Mn<sub>2</sub>TlIn<sub>3</sub>O<sub>8</sub> (R3m, rhombohedral)
functional: PBE+U
volume of the conventional unit cell (hexagonal axes): 587.6 Å³
number of formula units Z: 3
volume per atom: 13.99 Å³

KNb<sub>3</sub>O<sub>7</sub> (Pmmm, orthorhombic)
functional: r²SCAN
volume of the conventional unit cell (11 atoms): 134.3 Å³

Sr<sub>2</sub>Al<sub>2</sub>SiO<sub>7</sub> (P2<sub>1</sub>, monoclinic)
functional: r2SCAN+rVV10
volume of the conventional unit cell (Z = 2): 320.6 Å³
volume per atom: 13.36 Å³

SbSI (P3m1, trigonal)
functional: rev-vdW-DF2
volume of the conventional unit cell (Z = 1): 92.34 Å³

InCuBr3 (P21/c)
functional: DFT-LDA
volume of the conventional unit cell: 476.0 Å³
number of formula units Z: 4
volume per atom: 23.80 Å³

MgCo (Fd-3m, cubic)
functional: r²SCAN
volume of the conventional unit cell: 1463 Å³
number of formula units Z: 48

Rb6OTe2 (Fm-3m)
functional: r²SCAN
volume of the conventional unit cell (36 atoms): 1365 Å³
volume per atom: 37.91 Å³

Al<sub>2</sub>Se<sub>3</sub> (P3m1, trigonal)
functional: rev-vdW-DF2
volume of the conventional unit cell: 116.3 Å³
number of atoms in the cell: 5

Mn<sub>6</sub>Mo<sub>2</sub>W (Fmmm, orthorhombic)
functional: SevenNet-l3i5 (machine-learned potential)
volume of the conventional unit cell: 461.9 Å³
number of formula units Z: 4

PbCaNb2O6 (P4/mmm)
functional: GGA-PBEsol
volume of the conventional unit cell: 129.0 Å³
number of formula units Z: 1
volume per atom: 12.90 Å³

Pd (Im-3m)
functional: GFN1-xTB (tight binding)
volume of the conventional unit cell (2 atoms): 31.58 Å³

RbC<sub>2</sub>N<sub>2</sub>I<sub>3</sub> (Pmmn, orthorhombic)
functional: r2SCAN+rVV10
volume of the conventional unit cell: 462.4 Å³
number of atoms in the cell: 16

cubic SrTiO3 (Pm-3m)
functional: DFT-LDA
volume of the conventional unit cell (Z = 1): 57.66 Å³

C40 NbSi<sub>2</sub> (P6<sub>4</sub>22, hexagonal)
functional: GGA-PBEsol
volume of the conventional unit cell (Z = 3): 129.5 Å³

NbRhCo<sub>4</sub> (F-43m, cubic)
functional: r2SCAN+rVV10
volume of the conventional unit cell: 294.3 Å³
number of atoms in the cell: 24

CoNi<sub>3</sub> (R-3m, rhombohedral)
functional: r²SCAN
volume of the conventional unit cell (hexagonal axes, 12 atoms): 126.6 Å³

Ni<sub>2</sub>CuIn (P4/mmm, tetragonal)
functional: PET-OMAD-S (machine-learned potential)
volume of the conventional unit cell (4 atoms): 51.07 Å³

TlWCl<sub>6</sub> (P4<sub>2</sub>/mmc, tetragonal)
functional: r2SCAN+U+rVV10
volume of the conventional unit cell: 460.6 Å³
number of atoms in the cell: 16

Li<sub>2</sub>MgBr<sub>4</sub> (Cmmm, orthorhombic)
functional: r2SCAN+rVV10
volume of the conventional unit cell: 322.3 Å³
number of formula units Z: 2

V2W (P-3m1)
functional: PET-MAD-S 1.6 (machine-learned potential)
volume of the conventional unit cell (3 atoms): 43.19 Å³

Mg<sub>3</sub>SiTe (Pm-3m, cubic)
functional: PET-OMAD-S (machine-learned potential)
volume of the conventional unit cell: 125.2 Å³
number of atoms in the cell: 5

Pt<sub>2</sub>Pd<sub>3</sub>Cu (P4/mmm, tetragonal)
functional: r2SCAN+SOC
volume of the conventional unit cell (6 atoms): 86.77 Å³

CsYW<sub>2</sub>O<sub>8</sub> (P2/c, monoclinic)
functional: HSE
volume of the conventional unit cell (Z = 2): 397.9 Å³

Cs6Hg2Cl (P21/c)
functional: r²SCAN
volume of the conventional unit cell: 1194 Å³
number of formula units Z: 2

Mg<sub>5</sub>Au<sub>3</sub> (I4/mcm, tetragonal)
functional: EAM (force field)
volume of the conventional unit cell (Z = 4): 648.1 Å³
volume per atom: 20.25 Å³

B2 AuZn (Pm-3m)
functional: GGA-PBE
volume of the conventional unit cell: 32.44 Å³
number of atoms in the cell: 2

Na<sub>2</sub>LaAuO<sub>3</sub> (P4/mmm, tetragonal)
functional: r²SCAN
volume of the conventional unit cell (7 atoms): 109.3 Å³

La<sub>2</sub>RuAlO<sub>6</sub> (R-3, rhombohedral)
functional: MACE-MPA-0 (machine-learned potential)
volume of the conventional unit cell (hexagonal axes): 359.3 Å³
number of formula units Z: 3

LuYSi<sub>2</sub>O<sub>7</sub> (C2/c, monoclinic)
functional: GGA-PBEsol
volume of the conventional unit cell (Z = 4): 561.7 Å³

LaOs<sub>3</sub>Si<sub>2</sub> (P6/mmm, hexagonal)
functional: GGA-PBE
volume of the conventional unit cell (Z = 1): 102.5 Å³

SrMnB<sub>3</sub>O<sub>7</sub> (Cmme, orthorhombic)
functional: PBE+U
volume of the conventional unit cell (Z = 4): 456.5 Å³

Zr2TiSiO8 (Cmmm)
functional: GGA-PBE
volume of the conventional unit cell (24 atoms): 267.8 Å³
volume per atom: 11.16 Å³